When Rh2S3Si3 (R-3) is calculated with r2SCAN meta-GGA, the net magnetisation per formula unit is 0.00 Bohr magnetons. We ran r2SCAN meta-GGA on Co4TiW (Pmma) (remark: another spin order may be lower) and found that its net moment per formula unit is 6.26 μB. We ran DFT-LDA on As2CoMnSb2 (Pm) (remark: another spin order may be lower) and found that its magnetic moment is 0.77 μB per formula unit. We ran r2SCAN meta-GGA on CoGdIr4 (P63/mmc) and found that its magnetic moment is 0.00 μB per formula unit. When MnPt2 (I41/amd) is calculated with DFT (PBEsol), the total magnetic moment per formula unit is 0.00 μB. We ran r2SCAN meta-GGA on H4LaY (P4/nmm) and found that its net magnetic moment is 0.00 μB/formula unit. When As30B28NiSi4 (Cm) is calculated with r2SCAN meta-GGA, the total magnetization is 0.00 μB per formula unit. We ran r2SCAN meta-GGA on Al39Ti19Zr2 (Pmm2) and found that its total spin moment is 0.00 μB/formula unit. When MoPt2S8V (P2) is calculated with r²SCAN+rVV10 (remark: another spin order may be lower), the magnetic moment is 1.00 μB/formula unit. We ran r2SCAN meta-GGA on MoN2Ti (P3m1) and found that its magnetic moment is 0.28 μB per formula unit. When Ca2O5W (Pna21) is calculated with r2SCAN meta-GGA, the net magnetic moment is 0.00 μB per formula unit. When Ti3InC2 (P63/mmc) is calculated with r2SCAN meta-GGA, the total magnetic moment is 0.00 μB/formula unit. When BaS3Sn (Pnma) is calculated with r²SCAN+rVV10, the magnetic moment is 0.00 μB/formula unit. When CrFeBSb (Pmn21) is calculated with PBE+D2 (remark: another spin order may be lower), the total magnetization is 3.88 μB per formula unit. We ran DFT (PBEsol) on Ni5Pr (P6/mmm) and found that its magnetic moment is 0.28 μB per formula unit. When BiCu3Se4 (I-42m) is calculated with r²SCAN+rVV10, the net moment is 0.00 μB/formula unit. We ran r²SCAN+rVV10 on Ti2NbMoSe8 (Cm) (remark: another spin order may be lower) and found that its magnetic moment per formula unit is 1.06 μB. We ran r2SCAN meta-GGA on CoPt7 (I4/mmm) (remark: another spin order may be lower) and found that its total spin moment is 4.01 μB/formula unit. We ran r2SCAN meta-GGA on PrN (P63mc) (remark: 4f moments left out) and found that its net moment per formula unit is 0.00 μB. When As2InPd7 (I4/mmm) is calculated with r²SCAN+rVV10, the total spin moment is 0.00 μB per formula unit. We ran r2SCAN meta-GGA on Fe4HgMn (Cmcm) (remark: the magnetic order is undecided) and found that its total magnetic moment is 14.50 μB/formula unit. When EuO3Sc (R3c) is calculated with r2SCAN meta-GGA, the total magnetic moment per formula unit is 6.0 μB. When IF3 (Pnma) is calculated with r²SCAN+rVV10, the magnetic moment per formula unit is 0.00 μB. We ran r2SCAN meta-GGA on BaBeS6Sn2 (P1) and found that its magnetic moment is 0.00 μB/formula unit. We ran HSE06 hybrid DFT on HgSO4 (Pmn21) and found that its magnetic moment is 0.00 μB per formula unit. When HfPtSn (F-43m) is calculated with r2SCAN meta-GGA, the net magnetisation per formula unit is 0.00 Bohr magnetons. We ran r²SCAN+rVV10 on Ba4In2Se5Te2 (P4/mbm) and found that its net moment per formula unit is 0.00 μB. We ran r2SCAN meta-GGA on Ag2Pd (P-3m1) and found that its magnetic moment per formula unit is 0.00 μB. When C6Li2Pt (R-3m) is calculated with HSE06 hybrid DFT, the magnetic moment is 0.00 μB per formula unit. We ran MS2 on IrNi2Au (Pmmm) (remark: doubtful; another spin order may be lower) and found that its magnetic moment is 1.76 μB per formula unit. When Hf15O32Re (P1) is calculated with r2SCAN meta-GGA (remark: the magnetic order is undecided), the magnetic moment is 1.00 μB per formula unit. We ran r2SCAN meta-GGA on ScNi2Pd4 (P21/m) (remark: the magnetic order is undecided) and found that its magnetic moment is 1.64 μB per formula unit.